Simulation summary

With RPBE, we obtain for a (0001)-oriented surface of In2Ti5N3 (indium titanium nitride) in R-3m, No. 166 (remark: on the Ti side of (0001), nearest to Ti) a DFT-RPBE N2 dissociation barrier starting from the gas-phase molecule of 0.03 eV.